| Formula | Space group | Functional | Volume of the conventional unit cell (8 atoms) [Å³] | Volume per atom [Å³] |
|---|---|---|---|---|
| TiGe | Cmcm | DFT (r2SCAN) | 127.8 | 15.97 |